DFT results

Crystal & Theory & Remark & Longitudinal acoustic (LA) sound velocity vLA [km s⁻¹] & Transverse sound velocity [km s⁻¹] \\
\hline
amorphous silicon barium boron oxide (Si0.63Ba0.2B0.17O1.715) & r²SCAN+rVV10 & a learned potential made the glass & 4.45 & 2.50 \\
a-B20Al12.2Si11.3O28.3N28.3 & r²SCAN+rVV10 & a learned potential made the glass & 7.78 & 4.35 \\